First-principles data

Q: What does SevenNet-l3i5 (machine-learned potential) give for CoCu2 in P2_1/m (remark: not the ground state)?
A: The unit-cell volume is 68.60 Å³ and the number of atoms in the cell is 6.

Task: estimate the PET-OMAD-S+D3(BJ) (machine-learned potential) result for ScAl2GaN4 in R-3m.
Answer: unit-cell volume (hexagonal axes) 218.1 Å³ and number of atoms in the cell 24

Task: estimate the DFT (PBEsol) result for Sc4In2SbAs in P4/mmm.
Answer: unit-cell volume 168.7 Å³ and number of formula units Z 1

Q: What does PET-OMat-S (machine-learned potential) give for SrFeCoSi2 in I-4m2?
A: The unit-cell volume is 169.1 Å³ and the number of formula units Z is 2.

Q: What does mBEEF give for KGaSi in P6_3/mmc?
A: The unit-cell volume (Z = 2) is 165.0 Å³ and the volume per atom is 27.50 Å³.

Task: estimate the r2SCAN meta-GGA result for CaCuFe2O5 in Cmcm.
Answer: unit-cell volume (Z = 4) 377.3 Å³ and volume per atom 10.48 Å³

Q: What does Stillinger-Weber (force field) give for HgZn5S3Se3 in P3m1?
A: The unit-cell volume is 267.0 Å³ and the number of atoms in the cell is 12.

Task: estimate the HSEsol result for TlPd5As in P4/mmm.
Answer: unit-cell volume 111.2 Å³ and number of formula units Z 1